According to PBEsol, monoclinic AgCu<sub>7</sub> in P2/m, monoclinic has a unit-cell volume of 96.73 Å³, a number of atoms in the cell of 8 and a volume per atom of 12.09 Å³. At the PBE+D3(BJ) level, monoclinic CdGeI<sub>4</sub> in Pm, monoclinic shows a unit-cell volume (Z = 3) of 636.4 Å³. According to PBEsol, tetragonal Ga<sub>2</sub>Al<sub>4</sub>P<sub>3</sub>Sb<sub>3</sub> in P-4m2, tetragonal has a unit-cell volume (Z = 1) of 292.8 Å³. At the r2SCAN+U level, LiPdCrO4 in P2/m shows a unit-cell volume of 73.71 Å³ and a number of formula units Z of 1. At the r²SCAN level, NbPt9Zn2 in P4/mmm shows a unit-cell volume (12 atoms) of 180.6 Å³. At the PBE level, monoclinic GaAlNSb in Pm, monoclinic shows a unit-cell volume (8 atoms) of 150.3 Å³. According to PET-OMat-S (machine-learned potential), tetragonal Ga<sub>2</sub>AlPSb<sub>2</sub> in I-4m2, tetragonal has a unit-cell volume of 322.6 Å³, a number of atoms in the cell of 12 and a volume per atom of 26.88 Å³. At the BLYP+D3(BJ) level, hexagonal In<sub>2</sub>TeSe in P-6m2, hexagonal shows a unit-cell volume of 258.2 Å³, a number of formula units Z of 2 and a volume per atom of 32.28 Å³. At the mBEEF level, orthorhombic LaS<sub>2</sub> in Pma2, orthorhombic shows a unit-cell volume of 278.5 Å³ and a number of atoms in the cell of 12. At the r²SCAN level, KNbO2 in P63/mmc shows a unit-cell volume of 101.0 Å³ and a number of formula units Z of 2. According to r²SCAN, YCo2Ga2 in I4/mmm has a unit-cell volume (10 atoms) of 163.2 Å³. At the PBEsol level, cubic Fe<sub>3</sub>CoSn<sub>4</sub> in Im-3m, cubic (remark: not the ground state) shows a unit-cell volume (16 atoms) of 236.3 Å³. At the r²SCAN level, Ta3Cr in Immm shows a unit-cell volume (8 atoms) of 131.4 Å³ and a volume per atom of 16.43 Å³. At the r2SCAN+rVV10 level, P4S7 in P21/c shows a unit-cell volume of 1045 Å³ and a number of atoms in the cell of 44. At the HSE06 level, tetragonal CaIrRuSn<sub>2</sub> in I-4m2, tetragonal shows a unit-cell volume (Z = 2) of 216.9 Å³ and a volume per atom of 21.69 Å³. According to PBEsol+D3, orthorhombic KS in Immm, orthorhombic has a unit-cell volume of 246.0 Å³ and a number of atoms in the cell of 8.